MgAu2SnSe4 (#12) was studied in GGA-PBEsol, where its volume of the unit cell equals 362.0 Å³ and its number of formula units Z equals 2.

Within PBE+D3(BJ), ordered WS1.5Se0.5 (#156) is found to have a cell volume of 107.8 Å³ and a number of atoms in the cell of 6.

PbHg4Se2Te3 (#12) was studied in GGA-PBEsol, where its cell volume equals 529.6 Å³ and its number of formula units Z equals 2.

double perovskite Ba2ScNbO6 was studied in GGA-PBE, where its conventional cell volume (Z = 4) equals 573.5 Å³ and its volume per atom equals 14.34 Å³.

Within DFT-LDA, inverse perovskite lithium barium fluoride is found to have a unit cell volume (Z = 1) of 59.81 Å³.

Os2PtB (#164) was studied in r²SCAN, where its unit cell volume equals 100.6 Å³ and its number of formula units Z equals 2.

C15 CePt2 was studied in PET-OMATPES (a learned potential that was trained on r2SCAN), at its own relaxed structure and not DFT's, where its unit cell volume (Z = 8) equals 457.9 Å³.

C6H8FNO2 (#76) was studied in rVV10, where its unit cell volume (72 atoms) equals 585.9 Å³.

Within r2SCAN+D3, Y3Fe5O12 (Ia-3d) is found to have a unit cell volume of 1870 Å³ and a number of atoms in the cell of 160.

Within PET-OMat-S (machine-learned potential), NbSi3CGe3 (#160) is found to have a unit cell volume (hexagonal axes) of 466.8 Å³ and a number of formula units Z of 3.

AgBaLaTeO6 (#216) was studied in GGA-PBEsol, where its unit-cell volume (40 atoms) equals 574.1 Å³.

Sr2NiPdAl4 (#38) was studied in r²SCAN, where its unit cell volume equals 347.0 Å³, its number of atoms in the cell equals 16 and its volume per atom equals 21.69 Å³.

InGa3Sb4 (Pmm2) was studied in GGA-PBEsol, where its unit cell volume equals 239.8 Å³, its number of formula units Z equals 1 and its volume per atom equals 29.98 Å³.

ordered SrAl0.5Ga0.5Ge (#25) was studied in SevenNet-l3i5 (machine-learned potential), where its unit-cell volume equals 154.2 Å³, its number of atoms in the cell equals 6 and its volume per atom equals 25.70 Å³.

In3Al3P5Sb (#156) was studied in MACE-MPA-0 (machine-learned potential), where its unit cell volume (12 atoms) equals 296.4 Å³.

KCdN3O6 (R3) was studied in SevenNet-l3i5 (machine-learned potential), where its volume of the unit cell (hexagonal axes, 33 atoms) equals 485.7 Å³.

CrAl2 (#191) was studied in OFR2, where its unit cell volume equals 40.15 Å³ and its number of atoms in the cell equals 3.

Within r²SCAN, MnNbN (#129) is found to have a conventional cell volume (6 atoms) of 70.14 Å³ and a volume per atom of 11.69 Å³.

CdTa2O6 (cadmium metatantalate) (#44) was studied in r2SCAN+rVV10, where its unit cell volume equals 229.2 Å³ and its number of atoms in the cell equals 18.

defect chalcopyrite CdGa2Se4 (I-4) was studied in r²SCAN, where its volume of the conventional unit cell equals 365.4 Å³ and its number of atoms in the cell equals 14.

In2SiTe (#122) was studied in HSE, where its cell volume V equals 510.6 Å³ and its number of formula units Z equals 4.

Within r²SCAN, Y3Au7Si4 (#71) is found to have a unit cell volume (28 atoms) of 521.1 Å³.

Within B3LYP, orthorhombic europium(III) fluoride is found to have a unit cell volume of 210.7 Å³ and a number of atoms in the cell of 16.

AlGaSe3 (#155) was studied in GGA-PBE, where its cell volume (hexagonal axes) equals 651.6 Å³ and its number of formula units Z equals 6.